When Ba2SrTeO6 [R-3] is calculated with r2SCAN, the electron band mass is 0.50 m0.